1. NaSr2GdFe4Ti8O24 (space group Pmm2, #25): a learned potential, harmonic, on a structure that the potential relaxed and DFT didn't ω_upper/ω_lower of the lowest phonon gap (MLIP, 1 if none) 1, ZPE (MLIP) 65.1 meV per atom, vibrational entropy at 298 K by a learned potential 764 J/(mol K)
2. ZrRuP2 (space group Pbcn): PET-MAD, harmonic, on a structure that the potential relaxed and DFT didn't ω_upper/ω_lower of the lowest phonon gap (MLIP, 1 if none) 1.04, ZPE (MLIP) 43.9 meV per atom, vibrational entropy at 298 K by a learned potential 103.6 J/(mol K)
3. OsPTe (space group P21/c, #14), element: Te: a learned potential, harmonic, on a structure that the potential relaxed and DFT didn't ω_upper/ω_lower of the lowest phonon gap (MLIP, 1 if none) 1.32, ZPE (MLIP) 43.9 meV per atom, vibrational entropy at 298 K by a learned potential 78.6 J/(mol K), MLIP-predicted mean tellurium phonon frequency 169 cm^-1, √⟨u²⟩ per Cartesian direction for Te at T = 298 K (machine-learned force field) 0.054 angstrom
4. MgTa2N4 (space group P4122, #91): PET-MAD, harmonic, on a structure that the potential relaxed and DFT didn't ω_upper/ω_lower of the lowest phonon gap (MLIP, 1 if none) 1.14, ZPE (MLIP) 73.0 meV per atom, vibrational entropy at 298 K by a learned potential 126.7 J/(mol K)
5. Ca2La2O5 (space group P-3, #147): PET-MAD, harmonic, on a structure that the potential relaxed and DFT didn't ω_upper/ω_lower of the lowest phonon gap (MLIP, 1 if none) 1, ZPE (MLIP) 48.9 meV per atom, vibrational entropy at 298 K by a learned potential 219.6 J/(mol K)
6. BaSr3Te2Se2 (space group R-3m, #166): a learned potential, harmonic, on a structure that the potential relaxed and DFT didn't ω_upper/ω_lower of the lowest phonon gap (MLIP, 1 if none) 1, ZPE (MLIP) 19.2 meV per atom, vibrational entropy at 298 K by a learned potential 352.8 J/(mol K)
7. Ca23ZnZr4O32 (space group Amm2), element: Zn: a learned potential, harmonic, on a structure that the potential relaxed and DFT didn't ω_upper/ω_lower of the lowest phonon gap (MLIP, 1 if none) 1, ZPE (MLIP) 59.1 meV per atom, vibrational entropy at 298 K by a learned potential 1158 J/(mol K), MLIP-predicted mean zinc phonon frequency 123 cm^-1, √⟨u²⟩ per Cartesian direction for Zn at T = 298 K (machine-learned force field) 0.130 angstrom
8. Sb3S4 (space group C2/m): PET-MAD, harmonic, on a structure that the potential relaxed and DFT didn't ω_upper/ω_lower of the lowest phonon gap (MLIP, 1 if none) 1, ZPE (MLIP) 29.9 meV per atom, vibrational entropy at 298 K by a learned potential 262.5 J/(mol K)
9. SrY2Te4 (space group C2/m, #12): a learned potential, harmonic, on a structure that the potential relaxed and DFT didn't ω_upper/ω_lower of the lowest phonon gap (MLIP, 1 if none) 1, ZPE (MLIP) 20.5 meV per atom, vibrational entropy at 298 K by a learned potential 303.8 J/(mol K)
10. TaReB (space group Pmma, #51): a learned potential, harmonic, on a structure that the potential relaxed and DFT didn't ω_upper/ω_lower of the lowest phonon gap (MLIP, 1 if none) 1.78, ZPE (MLIP) 52.9 meV per atom, vibrational entropy at 298 K by a learned potential 72.6 J/(mol K)
11. CaMnO(SeO3) (space group C2): PET-OMat, harmonic, on a structure that the potential relaxed and DFT didn't ω_upper/ω_lower of the lowest phonon gap (MLIP, 1 if none) 1.02, ZPE (MLIP) 57.0 meV per atom, vibrational entropy at 298 K by a learned potential 168.7 J/(mol K)
12. BaGe2NbN5 (space group R3m, #160): PET-MAD, harmonic, on a structure that the potential relaxed and DFT didn't ω_upper/ω_lower of the lowest phonon gap (MLIP, 1 if none) 1.03, ZPE (MLIP) 73.2 meV per atom, vibrational entropy at 298 K by a learned potential 171.0 J/(mol K)